Within r2SCAN meta-GGA, SrAu6Ge2 in No. 123 is found to have an energy above the convex hull of 37 meV per atom, a cohesive energy per atom of 3.63 eV/atom, a Fermi-level density of states of 0.28 per eV per atom, an unrenormalized Sommerfeld coefficient γ0 of 5.85 mJ/(mol K²), a volumetric mass density of 13.18 g cm⁻³ and a heat of formation with spin-orbit effects included of -0.282 eV/atom.
La2Ni3Ge in No. 187 was studied in r2SCAN meta-GGA, where its energy above the convex hull equals 30 meV per atom, its cohesive energy per atom equals 4.78 eV/atom, its Fermi-level density of states equals 0.52 per eV per atom, its unrenormalized Sommerfeld coefficient γ0 equals 7.26 mJ/(mol K²) and its volumetric mass density equals 7.24 g cm⁻³.
La6Ni2Ru in No. 14 was studied in r2SCAN meta-GGA, where its energy above the convex hull equals 51 meV per atom, its cohesive energy per atom equals 4.56 eV/atom, its Fermi-level density of states equals 0.96 per eV per atom, its unrenormalized Sommerfeld coefficient γ0 equals 20.43 mJ/(mol K²) and its volumetric mass density equals 6.54 g cm⁻³.
La5AgSn3 in P63/mcm was studied in r2SCAN meta-GGA, where its energy above the convex hull equals 17 meV per atom, its cohesive energy per atom equals 4.36 eV/atom, its Fermi-level density of states equals 0.51 per eV per atom, its unrenormalized Sommerfeld coefficient γ0 equals 10.80 mJ/(mol K²), its volumetric mass density equals 6.71 g cm⁻³ and its heat of formation with spin-orbit effects included equals -0.769 eV/atom.
Within r2SCAN meta-GGA, Pd8InGa2 in No. 71 is found to have an energy above the convex hull of 36 meV per atom, a cohesive energy per atom of 4.23 eV/atom, a Fermi-level density of states of 0.30 per eV per atom, an unrenormalized Sommerfeld coefficient γ0 of 7.8 mJ/(mol K²) and a volumetric mass density of 10.75 g cm⁻³.
LuFe5P3 in No. 62 was studied in r2SCAN meta-GGA, where its energy above the convex hull equals 11 meV per atom, its cohesive energy per atom equals 4.81 eV/atom, its Fermi-level density of states equals 0.46 per eV per atom, its unrenormalized Sommerfeld coefficient γ0 equals 9.72 mJ/(mol K²) and its volumetric mass density equals 7.78 g cm⁻³.
Within r2SCAN meta-GGA, Y4Si3 in No. 220 is found to have an energy above the convex hull of 6 meV per atom, a cohesive energy per atom of 5.18 eV/atom, a Fermi-level density of states of 0.07 per eV per atom, an unrenormalized Sommerfeld coefficient γ0 of 1.12 mJ/(mol K²) and a volumetric mass density of 4.30 g cm⁻³.
Zr2TiN in No. 71 was studied in r2SCAN meta-GGA, where its energy above the convex hull equals 31 meV per atom, its cohesive energy per atom equals 6.25 eV/atom, its Fermi-level density of states equals 0.60 per eV per atom, its unrenormalized Sommerfeld coefficient γ0 equals 5.60 mJ/(mol K²) and its volumetric mass density equals 5.99 g cm⁻³.
Within r²SCAN+rVV10, LiMn3S4F2 in No. 164 is found to have an energy above the convex hull of 176 meV per atom, a cohesive energy per atom of 4.09 eV/atom, a Fermi-level density of states of 0.23 per eV per atom, an unrenormalized Sommerfeld coefficient γ0 of 5.4 mJ/(mol K²) and a volumetric mass density of 3.55 g cm⁻³.
YMg3Co8 in No. 160 was studied in r2SCAN meta-GGA, where its energy above the convex hull equals 28 meV per atom, its cohesive energy per atom equals 3.95 eV/atom, its Fermi-level density of states equals 0.78 per eV per atom, its unrenormalized Sommerfeld coefficient γ0 equals 22.2 mJ/(mol K²) and its volumetric mass density equals 6.30 g cm⁻³.
ScPd6Sb2 in C2/m was studied in r2SCAN meta-GGA, where its energy above the convex hull equals 74 meV per atom, its cohesive energy per atom equals 4.34 eV/atom, its Fermi-level density of states equals 0.41 per eV per atom, its unrenormalized Sommerfeld coefficient γ0 equals 8.73 mJ/(mol K²), its volumetric mass density equals 10.18 g cm⁻³ and its heat of formation with spin-orbit effects included equals -0.583 eV/atom.
Within r2SCAN meta-GGA, Ni2ZnGa2 in No. 127 is found to have an energy above the convex hull of 100 meV per atom, a cohesive energy per atom of 3.57 eV/atom, a Fermi-level density of states of 0.21 per eV per atom, an unrenormalized Sommerfeld coefficient γ0 of 2.45 mJ/(mol K²) and a volumetric mass density of 8.29 g cm⁻³.
Within r2SCAN meta-GGA, SrRh4B in No. 191 is found to have an energy above the convex hull of 47 meV per atom, a cohesive energy per atom of 5.29 eV/atom, a Fermi-level density of states of 1.01 per eV per atom, an unrenormalized Sommerfeld coefficient γ0 of 14.34 mJ/(mol K²) and a volumetric mass density of 9.01 g cm⁻³.
HfMoGe in No. 62 was studied in r2SCAN meta-GGA, where its energy above the convex hull equals 0.0 meV per atom, its cohesive energy per atom equals 5.88 eV/atom, its Fermi-level density of states equals 0.36 per eV per atom, its unrenormalized Sommerfeld coefficient γ0 equals 2.58 mJ/(mol K²), its volumetric mass density equals 11.25 g cm⁻³ and its heat of formation with spin-orbit effects included equals -0.596 eV/atom.
Within r2SCAN meta-GGA, Lu3Ru2Cu in P4/mmm is found to have an energy above the convex hull of 8 meV per atom, a cohesive energy per atom of 5.36 eV/atom, a Fermi-level density of states of 0.53 per eV per atom, an unrenormalized Sommerfeld coefficient γ0 of 7.44 mJ/(mol K²) and a volumetric mass density of 11.81 g cm⁻³.
Within r2SCAN meta-GGA, ErFe5P3 in No. 62 is found to have an energy above the convex hull of 10 meV per atom, a Fermi-level density of states of 0.46 per eV per atom, an unrenormalized Sommerfeld coefficient γ0 of 9.72 mJ/(mol K²), a volumetric mass density of 7.58 g cm⁻³ and a non-4f contribution to the total magnetic moment of 0.00 μB per formula unit.
Within r²SCAN+rVV10, Pb2As2Po5 in P-3m1 is found to have an energy above the convex hull of 85 meV per atom, a cohesive energy per atom of 2.80 eV/atom, a Fermi-level density of states of 0.005 per eV per atom, an unrenormalized Sommerfeld coefficient γ0 of 0.099 mJ/(mol K²), a volumetric mass density of 9.14 g cm⁻³ and a heat of formation with spin-orbit effects included of -0.010 eV/atom.
La4CBiTe in No. 63 was studied in r²SCAN+rVV10, where its energy above the convex hull equals 104 meV per atom, its cohesive energy per atom equals 5.16 eV/atom, its Fermi-level density of states equals 0.59 per eV per atom, its unrenormalized Sommerfeld coefficient γ0 equals 9.73 mJ/(mol K²), its volumetric mass density equals 7.05 g cm⁻³ and its heat of formation with spin-orbit effects included equals -0.910 eV/atom.
La3NiAu in C2/m was studied in r2SCAN meta-GGA, where its energy above the convex hull equals 17 meV per atom, its cohesive energy per atom equals 4.44 eV/atom, its Fermi-level density of states equals 0.75 per eV per atom, its unrenormalized Sommerfeld coefficient γ0 equals 8.90 mJ/(mol K²), its volumetric mass density equals 7.92 g cm⁻³ and its heat of formation with spin-orbit effects included equals -0.480 eV/atom.
Within r2SCAN meta-GGA, Ti3ZnB4 in No. 47 is found to have an energy above the convex hull of 14 meV per atom, a cohesive energy per atom of 5.93 eV/atom, a Fermi-level density of states of 0.18 per eV per atom, an unrenormalized Sommerfeld coefficient γ0 of 3.44 mJ/(mol K²) and a volumetric mass density of 5.17 g cm⁻³.
La2NiPt4Si3 in No. 115 was studied in r2SCAN meta-GGA, where its energy above the convex hull equals 63 meV per atom, its cohesive energy per atom equals 5.98 eV/atom, its Fermi-level density of states equals 0.69 per eV per atom, its unrenormalized Sommerfeld coefficient γ0 equals 16.3 mJ/(mol K²), its volumetric mass density equals 10.99 g cm⁻³ and its heat of formation with spin-orbit effects included equals -1.041 eV/atom.
Ta3Rh4Cu in No. 51 was studied in r2SCAN meta-GGA, where its energy above the convex hull equals 51 meV per atom, its cohesive energy per atom equals 6.65 eV/atom, its Fermi-level density of states equals 0.58 per eV per atom, its unrenormalized Sommerfeld coefficient γ0 equals 10.96 mJ/(mol K²), its volumetric mass density equals 14.17 g cm⁻³ and its heat of formation with spin-orbit effects included equals -0.459 eV/atom.
Sr2MgReO6 in I4/m was studied in r2SCAN meta-GGA, where its energy above the convex hull equals 0.0 meV per atom, its cohesive energy per atom equals 5.71 eV/atom, its Fermi-level density of states equals 0.36 per eV per atom, its unrenormalized Sommerfeld coefficient γ0 equals 8.5 mJ/(mol K²), its volumetric mass density equals 6.54 g cm⁻³ and its heat of formation with spin-orbit effects included equals -2.717 eV/atom.
Within r²SCAN+rVV10, CrNb2Te6 in No. 2 is found to have an energy above the convex hull of 49 meV per atom, a cohesive energy per atom of 4.04 eV/atom, a Fermi-level density of states of 0.37 per eV per atom, an unrenormalized Sommerfeld coefficient γ0 of 7.74 mJ/(mol K²), a volumetric mass density of 6.71 g cm⁻³ and a heat of formation with spin-orbit effects included of -0.447 eV/atom.